crystal	space group	system	theory	remark	result
spinel MgSc2Se4	Fd-3m	interstitial Se	hybrid DFT (HSE06)	further charges may be stable	transition level above valence band (+2/0) 0.21 eV; transition level below conduction band (+2/0) 1.82 eV
Mg2TeSe	I-42d	Se vacancy	r2SCAN+rVV10 with HSE06 band edges	further charges may be stable	transition level above valence band (+2/0) 1.51 eV; transition level below conduction band (+2/0) 1.76 eV; transition level above valence band (0/-1) 3.05 eV; transition level below conduction band (0/-1) 0.22 eV
wurtzite gallium nitride	-	As–S defect pair ($\mathrm{As_{N}}$–$\mathrm{S_{N}}$)	DFT (r2SCAN)	-	transition level above valence band (+2/+1) -0.20 eV
BaGeOF4	Pbcm	Ba vacancy	r2SCAN with HSE06 band edges	-	transition level above valence band (-1/-2) 2.35 eV; transition level below conduction band (-1/-2) 3.93 eV
BaAg$_{2}$MgV$_{2}$O$_{8}$	P$\bar{3}$	Ba antisite on the Ag site ($\mathrm{Ba_{Ag}}$)	r2SCAN with HSE06 band edges	further charges may be stable	transition level above valence band (+1/0) 3.54 eV; transition level below conduction band (+1/0) 0.89 eV
SrMoN$_{3}$	P1	Mo vacancy ($\mathrm{V_{Mo}}$), site 1a at 0.48 0.51 0.98	r2SCAN with HSE06 band edges	further charges may be stable	transition level above valence band (+4/+3) 0.06 eV; transition level below conduction band (+4/+3) 1.36 eV; transition level above valence band (+3/+2) 0.56 eV; transition level below conduction band (+3/+2) 0.86 eV; transition level above valence band (+2/+1) 0.88 eV; transition level below conduction band (+2/+1) 0.54 eV
amorphous Ga2O3	-	interstitial O, mean over sites	hybrid DFT (HSE06)	this method failed its lab check; a learned potential made the glass	transition level above valence band (+1/0) 1.51 eV; transition level below conduction band (+1/0) 2.24 eV; transition level above valence band (0/-1) 2.61 eV; transition level below conduction band (0/-1) 1.14 eV; transition level above valence band (-1/-2) 1.92 eV; transition level below conduction band (-1/-2) 1.83 eV
InGeTe$_{3}$	P$\bar{3}$1m	As substitutional on Te ($\mathrm{As_{Te}}$)	r2SCAN+rVV10 with HSE06 band edges	further charges may be stable	transition level above valence band (+2/-1) 0.19 eV; transition level below conduction band (+2/-1) 0.86 eV
Li$_{2}$B$_{6}$O$_{9}$F$_{2}$	Cc	interstitial O ($\mathrm{O_{i}}$)	hybrid DFT (HSE06)	-	transition level above valence band (+1/0) 1.59 eV; transition level below conduction band (+1/0) 6.53 eV; transition level above valence band (0/-1) 3.15 eV; transition level below conduction band (0/-1) 4.96 eV
Ag2CdSiS4	Pmn21	In on Cd's site	hybrid DFT (HSE06)	further charges may be stable	transition level above valence band (+1/-1) 1.79 eV; transition level below conduction band (+1/-1) 0.41 eV
alpha-silver gallium oxide	-	Ag antisite on the Ga site ($\mathrm{Ag_{Ga}}$)	hybrid DFT (HSE06)	-	transition level above valence band (+1/0) 0.06 eV; transition level below conduction band (+1/0) 1.96 eV; transition level above valence band (0/-1) 1.24 eV; transition level below conduction band (0/-1) 0.77 eV
2H-MoS2	P63/mmc	C on S's site next to C on S's site	hybrid DFT (HSE06)	-	transition level above valence band (0/-1) 0.35 eV; transition level below conduction band (0/-1) 1.09 eV; transition level above valence band (-1/-2) 0.87 eV; transition level below conduction band (-1/-2) 0.57 eV
Li$_{5}$TaO$_{5}$	C2/m	O vacancy ($\mathrm{V_{O}}$), site 4i at 0.16 0 0.82	hybrid DFT (HSE06)	-	transition level above valence band (+2/+1) 3.83 eV; transition level below conduction band (+2/+1) 1.54 eV; transition level above valence band (+1/0) 4.48 eV; transition level below conduction band (+1/0) 0.89 eV; transition level above valence band (0/-1) 5.01 eV; transition level below conduction band (0/-1) 0.36 eV
germanium disulfide	P4$_{2}$/nmc	N substitutional on S ($\mathrm{N_{S}}$)	r2SCAN+rVV10 with HSE06 band edges	-	transition level above valence band (0/-1) 0.97 eV; transition level below conduction band (0/-1) 1.29 eV
Ca4SiN4	P21/c	Si vacancy	hybrid DFT (HSE06)	-	transition level above valence band (+4/+3) 0.31 eV; transition level below conduction band (+4/+3) 2.15 eV; transition level above valence band (+3/+2) 0.81 eV; transition level below conduction band (+3/+2) 1.65 eV; transition level above valence band (+2/+1) 1.28 eV; transition level below conduction band (+2/+1) 1.18 eV
K$_{2}$Ca$_{6}$Si$_{4}$O$_{15}$	P2/c	N substitutional on O ($\mathrm{N_{O}}$), site 2e at 0 0.26 0.25	DD-RSH-CAM	-	transition level above valence band (0/-1) 3.79 eV; transition level below conduction band (0/-1) 4.96 eV